First-principles data

tetragonal Rh2ZrAl (P4/mmm)
functional: r²SCAN
Rh 4d electron count per atom (filled states): 8.4
occupied Rh 4d band center relative to the Fermi level: -2.99 eV
Zr 4d electron count per atom (filled states): 2.9
occupied Zr 4d band center relative to the Fermi level: -2.68 eV
Al 3p electron count per atom (filled states): 2.1
occupied Al 3p band center relative to the Fermi level: -3.97 eV

trigonal NaSrLaF6 (P3)
functional: r²SCAN
La 5d electron count per atom (filled states): 0.9
VBM-referenced center of mass of the occupied La 5d partial DOS: -1.78 eV
La 4f electron count per atom (filled states): 0.2
VBM-referenced center of mass of the occupied La 4f partial DOS: -1.07 eV
F 2p electron count per atom (filled states): 5.7
VBM-referenced center of mass of the occupied F 2p partial DOS: -0.97 eV

tetragonal Au4Ga3 (I4/mmm)
functional: r²SCAN
Au 5d electron count per atom (filled states): 9.6
occupied Au 5d band center relative to the Fermi level: -4.96 eV
Ga 4s electron count per atom (filled states): 1.3
occupied Ga 4s band center relative to the Fermi level: -6.32 eV
Ga 4p electron count per atom (filled states): 2.2
occupied Ga 4p band center relative to the Fermi level: -4.32 eV

orthorhombic YZrCo8B2 (Cmmm)
functional: r²SCAN
Y 4d electron count per atom (filled states): 2.3
occupied Y 4d band center relative to the Fermi level: -2.72 eV
Zr 4d electron count per atom (filled states): 3.0
occupied Zr 4d band center relative to the Fermi level: -2.69 eV
Co 3d electron count per atom (filled states): 7.8
occupied Co 3d band center relative to the Fermi level: -2.57 eV

cubic ZrPdPtAl (F-43m)
functional: r²SCAN
Zr 4d electron count per atom (filled states): 2.9
occupied Zr 4d band center relative to the Fermi level: -3.33 eV
Pd 4d electron count per atom (filled states): 9.3
occupied Pd 4d band center relative to the Fermi level: -3.70 eV
Pt 5d electron count per atom (filled states): 8.9
occupied Pt 5d band center relative to the Fermi level: -4.10 eV

orthorhombic CoIr2 (Cmcm)
functional: r²SCAN
Co 3d electron count per atom (filled states): 7.7
occupied Co 3d band center relative to the Fermi level: -2.72 eV
Ir 5d electron count per atom (filled states): 7.9
occupied Ir 5d band center relative to the Fermi level: -3.80 eV

Ca3La3YS8 (R-3m)
functional: r²SCAN+rVV10
La 5d electron count per atom (filled states): 2.0
La 4f electron count per atom (filled states): 0.2
occupied La 4f band center relative to the Fermi level: -3.56 eV
Y 4d electron count per atom (filled states): 1.8
S 3p electron count per atom (filled states): 4.9
occupied S 3p band center relative to the Fermi level: -4.22 eV

YPd7Si2 (I4/mmm)
functional: r²SCAN
Y 4d electron count per atom (filled states): 2.0
occupied Y 4d band center relative to the Fermi level: -3.01 eV
Pd 4d electron count per atom (filled states): 9.3
occupied Pd 4d band center relative to the Fermi level: -3.45 eV
Si 3p electron count per atom (filled states): 2.7
occupied Si 3p band center relative to the Fermi level: -4.49 eV

trigonal CaTaAsO6 (P-31c)
functional: r²SCAN
Ta 5d electron count per atom (filled states): 2.3
VBM-referenced center of mass of the occupied Ta 5d partial DOS: -3.31 eV
As 4s electron count per atom (filled states): 0.6
VBM-referenced center of mass of the occupied As 4s partial DOS: -8.59 eV
As 4p electron count per atom (filled states): 1.1
VBM-referenced center of mass of the occupied As 4p partial DOS: -5.04 eV

rhombohedral Mg3SnBr8 (R-3m)
functional: r²SCAN+rVV10
Sn 5s electron count per atom (filled states): 2.0
VBM-referenced center of mass of the occupied Sn 5s partial DOS: -5.01 eV
Sn 5p electron count per atom (filled states): 1.5
Br 4p electron count per atom (filled states): 5.6
VBM-referenced center of mass of the occupied Br 4p partial DOS: -2.95 eV

tetragonal LiCaAlSi2 (I-4m2)
functional: r²SCAN
Al 3p electron count per atom (filled states): 2.3
occupied Al 3p band center relative to the Fermi level: -4.27 eV
Si 3p electron count per atom (filled states): 3.5
occupied Si 3p band center relative to the Fermi level: -3.19 eV

tetragonal Ba2Ag4AuGa3 (P-4m2)
functional: r²SCAN
Ba 5p electron count per atom (filled states): 6.0
occupied Ba 5p band center relative to the Fermi level: -13.74 eV
Ag 4d electron count per atom (filled states): 9.8
occupied Ag 4d band center relative to the Fermi level: -5.12 eV
Au 5d electron count per atom (filled states): 9.8
occupied Au 5d band center relative to the Fermi level: -4.29 eV

orthorhombic Nb13V3 (Amm2)
functional: r²SCAN
Nb 4d electron count per atom (filled states): 4.3
occupied Nb 4d band center relative to the Fermi level: -1.74 eV
V 3d electron count per atom (filled states): 3.8
occupied V 3d band center relative to the Fermi level: -1.37 eV

monoclinic Cu2MoO4(SeO3) (P2_1/c)
functional: r²SCAN+U+rVV10
O 2p electron count per atom (filled states): 4.9
VBM-referenced center of mass of the occupied O 2p partial DOS: -3.05 eV

Ti2Mn12P7 (P-6)
functional: r²SCAN
Ti 3d electron count per atom (filled states): 3.0
occupied Ti 3d band center relative to the Fermi level: -2.26 eV
Mn 3d electron count per atom (filled states): 5.9
occupied Mn 3d band center relative to the Fermi level: -2.53 eV
P 3p electron count per atom (filled states): 3.9
occupied P 3p band center relative to the Fermi level: -5.19 eV

orthorhombic HfZr2PdCu2Al3 (Amm2)
functional: r²SCAN
Cu 3d electron count per atom (filled states): 9.6
occupied Cu 3d band center relative to the Fermi level: -3.54 eV
Al 3p electron count per atom (filled states): 2.5
occupied Al 3p band center relative to the Fermi level: -2.87 eV